- CsKCo2Cl8 (P-1): r2SCAN+U+rVV10 Neel temperature 9.4 K, mean field temperature 14 K, Curie Weiss temperature -14 K, magnon bandwidth 2.2 meV, fastest magnon speed 1.5 km/s, slowest magnon speed 0.59 km/s
- Bi2NiTiO6 (P21/c): r2SCAN+U Neel temperature 11 K, mean field temperature 16 K, Curie Weiss temperature -13 K, magnon bandwidth 4.3 meV, fastest magnon speed 2.8 km/s
- AgBi2F8 (C2/m): DFT (r2SCAN) Neel temperature 11 K, mean field temperature 15 K, Curie Weiss temperature -13 K, magnon bandwidth 8.5 meV, fastest magnon speed 5.4 km/s, slowest magnon speed 1.3 km/s
- HfTi2 (P6/mmm): DFT (r2SCAN) (remark: The state that began with all its spins parallel has lost its moments, and lies 15 meV per spin above this order in r2SCAN, which is far less than parallel spins do in the model. So its spins don't follow the model, and none of these values can be relied on) Neel temperature 452 K, mean field temperature 551 K, magnon bandwidth 540 meV, slowest magnon speed 110 km/s